Calculated properties

crystal; space group; case; method; result
hexagonal O₃SnTi; #182; (0001) facet; r²SCAN; surface IP 5.09 eV
monoclinic Ca₅Mn₄O₉; #8; -; r²SCAN+U; isochoric specific heat capacity (298 K) 0.673 J g⁻¹ K⁻¹
tetragonal AuNTiV₂; #123; -; r²SCAN; "zz component of the Ti electric-field-gradient tensor in its principal axis system -7.06 ×10²¹ V/m²; asymmetry parameter η of the Ti EFG tensor 0.11; unsigned quadrupole coupling constant (QCC) of Ti 42.2 MHz; highest nuclear quadrupole resonance frequency of titanium 9.02 MHz; zz component of the V electric-field-gradient tensor in its principal axis system -6.10 ×10²¹ V/m²; asymmetry parameter η of the V EFG tensor 0.27"
orthorhombic KNaS₃Sn; #63; -; r²SCAN+rVV10; "mean net atomic charge of K from Bader analysis 0.84 e; mean net atomic charge of Na from Bader analysis 0.86 e; mean net atomic charge of Sn from Bader analysis 1.49 e; mean net atomic charge of S from Bader analysis -1.06 e"